Q: What does r2SCAN give for a-Fe₀.₇₁W₀.₀₅B₀.₂₄ (remark: a learned potential made the glass; this method failed its lab check)?
A: The phonon thermal conductivity at 300 K is 0.78 W/(m K).

Q: What does PBEsol give for Ta₅NbMo₆ (Immm, orthorhombic)?
A: The Debye temperature from elastic constants is 342.7 K.

Q: What does r2SCAN give for Zr₂Rh₃Zn₂ (C2/m, monoclinic)?
A: The unscreened intraband plasma energy is 3.81 eV, the minimum unscreened plasma energy over polarizations is 3.73 eV, the energy of the lowest plasmon mode is 13.19 eV, the total solar absorptance of an opaque surface is 47 %, the visible light transmittance of a 10 nm film is 27 % and the width of the hyperbolic region is 0.00 eV.

Task: estimate the r2SCAN result for LaYPd2 (Amm2).
Answer: elastic stiffness constant C11 106 GPa, elastic stiffness constant C12 65.1 GPa, elastic stiffness constant C13 75.5 GPa, elastic stiffness constant C22 99.2 GPa, elastic stiffness constant C23 57.0 GPa and elastic stiffness constant C33 113 GPa

Task: estimate the r²SCAN+rVV10 result for C₁₅H₁₄INO (P2₁, monoclinic).
Answer: m_e* along b 4.0 m₀, electron effective mass at 2° from the normal to the bc plane 7.0 m₀ and conduction-band effective mass at 2° from the c axis 18 m₀

Q: What does r2SCAN give for Na₆AgCl₈ (Fm3̄m, cubic)?
A: The ε′(633 nm) is 2.9 and the imaginary dielectric function ε_2(633 nm) is 1.4.

Task: estimate the r²SCAN+rVV10 result for MgAl₂Se₄ (I4̄2m, tetragonal) (at 600 K).
Answer: median group velocity of heat-carrying phonons along the direction of lowest thermal conductivity 1.7 km s⁻¹ and median lifetime of heat-carrying phonons along the direction of lowest thermal conductivity 23 ps

Q: What does r2SCAN give for the (111) facet of LaNiPdP₂ (P4/nmm, tetragonal) (no spin)?
A: The γ_surf is 1.07 J m⁻².

Q: What does r2SCAN give for Mn₂Ni₂GeSi (Pmc2₁, orthorhombic)?
A: The Mn 3d contribution to N(E_F) in states per eV per Mn atom is 0.44, the Ni 3d contribution to N(E_F) in states per eV per Ni atom is 0.27, the Ge 4s contribution to N(E_F) in states per eV per Ge atom is 0.024, the Ge 4p contribution to N(E_F) in states per eV per Ge atom is 0.19 and the Si 3p contribution to N(E_F) in states per eV per Si atom is 0.20.

Q: What does r2SCAN give for Sr₂Sn (Pnma, orthorhombic) (at 300 K)?
A: The size of cubic forces relative to harmonic forces in per cent for classical thermal motion is 19, the four-phonon share of heat-carrying phonon scattering in per cent is 9 and the 100 × κ_C/(κ_P + κ_C) is 12.

Task: estimate the r²SCAN+rVV10 result for the (101) facet of anti-Ruddlesden-Popper Ca₄Sb₂O (I4/mmm, tetragonal) (CaO-terminated, with Ca beneath and, on the other side, Ca-terminated, with Sb beneath).
Answer: average surface energy 0.94 J m⁻² and mean direction-averaged surface stress (tensile positive) 0.0 N/m

Q: What does r²SCAN+rVV10 give for Rb₂PdSe₁₆ (P4̄b2, tetragonal)?
A: The volume per atom is 29.1 Å³/atom.

Q: What does r²SCAN+rVV10 give for SrLa₂AlO (P4/mmm, tetragonal)?
A: The principal component of the electric field gradient at the strontium site is -4.14 ×10²¹ V/m², the EFG asymmetry parameter η at the Sr site is 0.00, the abs(C_Q) for Sr is 30.5 MHz, the highest nuclear quadrupole resonance frequency of strontium is 5.09 MHz, the principal component of the electric field gradient at the lanthanum site is -11.1 ×10²¹ V/m² and the EFG asymmetry parameter η at the La site is 0.21.

Q: What does a learned potential give for non-crystalline Ge₀.₂₂As₀.₃₂Te₀.₀₇₈Se₀.₃₈₂?
A: The mass per unit volume is 4.463 g/cm³, the atomic number density ρ_0 is 33.561 atoms/nm³ and the average coordination is 2.783.

Q: What does r²SCAN+rVV10 give for Cs2MgGeTe4 (C2)?
A: The pressure derivative of the average refractive index (dn/dP) is 126.66 10⁻³ per GPa, the highest photoelastic stress coefficient is 108.47 per TPa, the largest longitudinal-mode acousto-optic figure of merit is 738.66 10⁻¹⁵ s³/kg and the highest value of the Brillouin figure n⁷p²/(ρv) is 3497 10⁻⁹ m² s/kg.

Task: estimate the rev-vdW-DF2 result for NaMgF₃ (Pnma, orthorhombic).
Answer: elastic stiffness constant C33 119 GPa, elastic stiffness constant C44 39.1 GPa and elastic stiffness constant C66 44.3 GPa

Task: estimate the r2SCAN result for VPt₇ (I4/mmm, tetragonal).
Answer: unscreened intraband plasma energy 4.60 eV, minimum unscreened plasma energy over polarizations 3.42 eV, plasmonic quality factor −ε_1/ε_2 at 633 nm 0.72, total solar absorptance of an opaque surface 26 %, visible light transmittance of a 10 nm film 15 % and width of the hyperbolic region 0.00 eV

Q: What does r²SCAN+rVV10 give for the (101) facet of chalcopyrite CuInTe₂ (Cu-terminated, with Te beneath and, on the other side, Te-terminated, with In beneath)?
A: The average surface energy is 0.53 J m⁻² and the mean direction-averaged surface stress (tensile positive) is 0.2 N/m.

Task: estimate the r2SCAN result for CaZn₃Te₄ (Pm, monoclinic).
Answer: electron effective mass 0.13 m₀

Task: estimate the r2SCAN result for β-cristobalite SiO₂ (I4̄2d, tetragonal) (-2% uniaxial strain along [110]) (remark: doubtful: two programs disagree under PBEsol).
Answer: average lattice thermal conductivity at 300 K 14.25 W/(m K), lattice thermal conductivity κ_L along c at 300 K 13.34 W/(m K) and isotropic average of the lattice thermal conductivity tensor at 300 K in the absence of isotopic disorder 14.28 W/(m K)
Experimentally, unstrained SiO2 (amorphous, fused quartz glass) has a thermal conductivity of 1.4 W/(m K). Experimentally, unstrained SiO2 (quartz, P3121) has a thermal conductivity of 12 W/(m K) (along c, 323 K).

Task: estimate the r2SCAN result for V₈Al₄CN₃ (P3̄m1, trigonal).
Answer: theoretical density 5.07 g/cm³

Q: What does r2SCAN give for Y₂Pd₃PtSi₄ (P4̄m2, tetragonal)?
A: The average Bader volume per Y atom is 15.1 Å3, the average Bader volume per Pd atom is 20.4 Å3, the average Bader volume per Pt atom is 22.7 Å3 and the average Bader volume per Si atom is 14.2 Å3.

Task: estimate the r2SCAN result for ScTa₃O₆ (P6₃22, hexagonal).
Answer: theoretical density 9.61 g/cm³, ΔE vs. competing phases 41 meV atom⁻¹ and cohesion energy 7.42 eV atom⁻¹

Task: estimate the r2SCAN result for Y₂PtSi₂ (C2/m, monoclinic).
Answer: fractional change in magnetic moment per fractional change in volume -1.63 and modulus of hydrostatic compression 110 GPa